Calculated properties

We ran r2SCAN on BaSb$_{2}$O$_{6}$ in P$\bar{3}$1m and found that its total spin moment is 0.00 μB per formula unit.

We ran r2SCAN on OsSi$_{2}$ in C2/m and found that its net magnetic moment is 0.00 μB per formula unit.

We ran r2SCAN on Sc$_{2}$ZrC$_{2}$ in P$\bar{3}$m1 (remark: the magnetic order is undecided) and found that its magnetic moment is 0.4 μB/formula unit.

When CoPt2Ni in Pmmm is calculated with LDA, the net moment is 2.96 μB/formula unit.

When tetragonal Fe2ErSi2 in I4/mmm is calculated with rev-vdW-DF2+U, the net magnetic moment is 3.36 μB per formula unit.

When Y2MnBBi in P2/c is calculated with r2SCAN+rVV10 (remark: the magnetic order is undecided), the magnetic moment is 1.18 μB/formula unit.

We ran r2SCAN+U on Tl$_{2}$Ba$_{4}$Cu$_{2}$HgO$_{10}$ in I4/mmm and found that its total magnetic moment per formula unit is 0.00 μB.

We ran optB88-vdW+U on Gd$_{2}$Ni$_{2}$Si$_{5}$Ge in Amm2 (remark: another spin order may be lower) and found that its magnetic moment is 14.11 μB/formula unit.

We ran HISS on Rh$_{2}$Co$_{8}$Pt in C2/m (remark: doubtful: the run may have ended in a false, metastable or unconverged electronic or spin state) and found that its total magnetic moment is 19.05 μB per formula unit.

When MnFePtNi in P4mm is calculated with LDA (remark: another spin order may be lower), the magnetic moment is 7.21 μB/formula unit.

When Sc$_{2}$Mg$_{14}$N$_{3}$ in P$\bar{3}$m1 is calculated with r2SCAN, the total spin moment is 0.00 μB/formula unit.

When CrI2O7 in Cmcm is calculated with r2SCAN (remark: another spin order may be lower), the total spin moment is 2.0 μB/formula unit.

When RbKTe2 in P63/mmc is calculated with r2SCAN+rVV10, the net moment per formula unit is 0.00 μB.

When Sr$_{2}$Bi$_{2}$O$_{7}$ in Imma is calculated with r2SCAN+rVV10, the magnetic moment is 0.00 μB per formula unit.

We ran r2SCAN on Ca$_{3}$La$_{2}$ in R$\bar{3}$m and found that its total magnetic moment is 0.00 μB/formula unit.

When CaPd$_{5}$C$_{3}$ in P$\bar{3}$m1 is calculated with r2SCAN, the magnetic moment is 0.00 μB/formula unit.